Computed values

## La5PtCu2 (space group I4/mcm)
DFT-r2SCAN results
unit cell volume: 881.0 Å³
number of formula units Z: 4

## GeSiO4 (space group P2/c, no. 13)
DFT-r2SCAN results
unit-cell volume: 100.4 Å³
number of formula units Z: 2

## Co3As4O6F6 (space group I-43m, no. 217)
PBE+U results
volume of the unit cell: 538.5 Å³
number of atoms in the cell: 38

## MgSnP2 (space group Pmc21, no. 26)
DFT-r2SCAN results
volume of the unit cell: 200.0 Å³
number of formula units Z: 2
volume per atom: 25.00 Å³

## Be2Hf (space group P6/mmm)
MACE-MPA-0 (machine-learned potential) results
unit cell volume: 39.49 Å³
number of atoms in the cell: 3

## MoAs (space group I41md, no. 109)
CHGNet 0.3.0 (machine-learned potential) results
unit cell volume: 132.3 Å³
number of atoms in the cell: 8

## CoNiCuAl (space group F-43m, no. 216)
DFT-PBEsol results
remark: not the ground state
volume of the unit cell: 179.4 Å³
number of atoms in the cell: 16

## Pt7Cu (space group Fm-3m, no. 225)
DFT (LDA) results
volume of the conventional unit cell (32 atoms): 458.0 Å³
volume per atom: 14.31 Å³

## ureyite (NaCrSi2O6)
optB88-vdW results
unit-cell volume (Z = 4): 425.6 Å³
volume per atom: 10.64 Å³

## VTiTaC3 (space group I4mm, no. 107)
PET-OMat-S (machine-learned potential) results
unit cell volume (Z = 2): 122.8 Å³

## SnTaNbSO5 (space group Cm)
SevenNet-0 (machine-learned potential) results
volume of the unit cell (Z = 2): 308.1 Å³

## VOF2 (space group C2/c)
PET-OMat-S (machine-learned potential) results
unit cell volume: 211.3 Å³
number of atoms in the cell: 16

## BaV2O6·H2O (space group P212121, no. 19)
MS2 results
unit cell volume: 658.1 Å³
number of formula units Z: 4
volume per atom: 13.71 Å³

## In6GaSb7 (space group R3, no. 146)
r2SCAN+rVV10 results
unit cell volume (hexagonal axes): 1415 Å³
number of formula units Z: 3

## Cs3IrH6 (space group Fm-3m, no. 225)
DFT-r2SCAN results
unit cell volume: 752.7 Å³
number of atoms in the cell: 40

## YRuSn3 (space group I4mm)
DFT-r2SCAN results
volume of the unit cell (Z = 2): 243.4 Å³

## ordered Ga1.5Al0.5O3 (space group R3, no. 146)
DFT-PBE results
unit-cell volume (hexagonal axes, 30 atoms): 292.5 Å³

## BTe3O3F15 (space group P63/m, no. 176)
HSE06+D3 results
cell volume: 657.2 Å³
number of atoms in the cell: 44

## Mn3Co4Si (space group I4/mmm, no. 139)
DFT-r2SCAN results
cell volume V: 178.9 Å³
number of atoms in the cell: 16
volume per atom: 11.18 Å³

## HgCd4Se2Te3 (space group R3m, no. 160)
Stillinger-Weber (force field) results
unit cell volume (hexagonal axes): 940.3 Å³
number of formula units Z: 3
volume per atom: 31.34 Å³

## YOBr (space group P4/nmm, no. 129)
PET-OMAD-S+D3(BJ) (machine-learned potential) results
remark: doubtful: it relaxed to a cell whose proportions differ from the given one's by over 8%
volume of the unit cell (Z = 2): 110.6 Å³
volume per atom: 18.44 Å³

## Na2Pd4Ga3 (space group Cmce, no. 64)
DFT-r2SCAN results
volume of the unit cell: 613.8 Å³
number of atoms in the cell: 36
volume per atom: 17.05 Å³

## Co4Sb3AsS4 (space group P1, no. 1)
DFT (LDA) results
conventional cell volume (Z = 1): 183.5 Å³

## CdPbS2 (space group P4/mmm, no. 123)
DFT-PBEsol results
volume of the conventional unit cell (4 atoms): 90.56 Å³

## KZn4As3 (space group R-3m, no. 166)
r2SCAN+rVV10 results
unit cell volume (hexagonal axes): 513.8 Å³
number of atoms in the cell: 24

## CsNaZnS2 (space group I-4m2, no. 119)
DFT-HSE06 results
volume of the unit cell: 261.5 Å³
number of atoms in the cell: 10

## NbSe2Cl2 (space group P-1)
DFT-PBE results
cell volume: 278.6 Å³
number of formula units Z: 2
volume per atom: 27.86 Å³

## ordered Mg0.25Cd0.75O (space group Pm, no. 6)
DFT-r2SCAN results
cell volume (8 atoms): 121.6 Å³
volume per atom: 15.20 Å³

## ordered Lu2Se1.5S1.5 (space group Pmc21, no. 26)
DFT-HSE06 results
unit cell volume: 443.4 Å³
number of atoms in the cell: 20

## Sr3Ga2O5Cl2 (space group P212121, no. 19)
DFT-r2SCAN results
unit cell volume (48 atoms): 876.5 Å³
volume per atom: 18.26 Å³

## Cu2(OH)3Cl (space group C2/m, no. 12)
DFT-r2SCAN results
conventional cell volume: 376.9 Å³
number of formula units Z: 4

## KPd3O6 (space group Cmcm, no. 63)
DFT-PBEsol results
unit cell volume: 620.4 Å³
number of formula units Z: 4